{"compound": "FeGa4", "space_group": "P4/mmm", "method": "r²SCAN", "net magnetic moment [μB/formula unit]": 0.00}
{"compound": "Pd3Ge2", "space_group": "Cmcm", "method": "r²SCAN", "net magnetic moment [μB/formula unit]": 0.00}